With r2SCAN, we obtain for tetragonal Ca2ZnGa (space group P4/mmm) a unit cell volume of 97.16 Å³ and a number of formula units Z of 1. With r2SCAN, we obtain for Nb13In3 (space group Fm-3) a unit cell volume of 1190 Å³ and a number of atoms in the cell of 64. With PBE, we obtain for InGa3P2Sb2 (space group R3m) a unit cell volume (hexagonal axes, 24 atoms) of 642.9 Å³. Calculations on trigonal KNaTeBr6 (space group P312) with PBEsol yield a unit cell volume of 324.5 Å³ and a number of formula units Z of 1. With PBEsol, we obtain for orthorhombic Ta2S5 (space group Cmmm) a unit cell volume of 333.5 Å³ and a number of atoms in the cell of 14. With r²SCAN+rVV10, we obtain for Ca6N3H2I (space group P-3m1) a unit cell volume (12 atoms) of 215.5 Å³. With r²SCAN+rVV10, we obtain for tetragonal PbSn2S3 (space group I4/mmm) a unit cell volume of 298.4 Å³ and a number of atoms in the cell of 12. Calculations on monoclinic Y4AsC2Se (space group P2/m) with r2SCAN yield a unit cell volume of 161.5 Å³ and a number of formula units Z of 1. Calculations on monoclinic CoMn2Se4 (space group C2/m) with r2SCAN yield a unit cell volume of 264.0 Å³ and a number of atoms in the cell of 14. Calculations on trigonal Ge2NiCl6 (space group P-3) with rVV10 yield a unit cell volume (Z = 1) of 217.8 Å³ and a volume per atom of 24.20 Å³. With r2SCAN, we obtain for AlB2-type TaB2 (space group P6/mmm) a unit cell volume (Z = 1) of 27.34 Å³. With LDA, we obtain for CaGe2 (space group Cmmm) a unit cell volume of 133.3 Å³ and a number of formula units Z of 2. With PBE, we obtain for orthorhombic Sm2FeAl (space group Pbcm) a unit cell volume of 363.2 Å³ and a number of atoms in the cell of 16. With r2SCAN, we obtain for AsTe (space group Fm-3m) a unit cell volume (8 atoms) of 205.7 Å³. With MS-PBEl, we obtain for tetragonal Tl2ZnSnSe4 (space group I-42m) a unit cell volume (16 atoms) of 458.3 Å³. With PBEsol, we obtain for SnSi3 (space group P-3m1) a unit cell volume of 186.1 Å³, a number of formula units Z of 2 and a volume per atom of 23.27 Å³. With HSE06+D3, we obtain for monoclinic As2O3 (space group Cc) a unit cell volume (20 atoms) of 320.6 Å³. With MACE-MPA-0 (machine-learned potential), we obtain for wurtzite CuI (space group P63mc) a unit cell volume of 112.7 Å³ and a number of formula units Z of 2. Calculations on tetragonal Li2MgZrO4 (space group I-4m2) with r2SCAN yield a unit cell volume (16 atoms) of 158.6 Å³. With WC, we obtain for rhombohedral LiLuSi2O6 (space group R-3) a unit cell volume (hexagonal axes) of 314.0 Å³, a number of formula units Z of 3 and a volume per atom of 10.47 Å³. With LDA, we obtain for cubic GeTe a unit cell volume of 201.0 Å³ and a number of formula units Z of 4. Calculations on tetragonal HfPdNi (space group I4mm) with PBEsol yield a unit cell volume (Z = 2) of 90.70 Å³. Calculations on monoclinic BiBr3 (space group C2/m) with HSE06+D3 yield a unit cell volume of 546.7 Å³, a number of atoms in the cell of 16 and a volume per atom of 34.17 Å³. With rev-vdW-DF2, we obtain for cubic BN a unit cell volume (8 atoms) of 47.53 Å³ and a volume per atom of 5.941 Å³.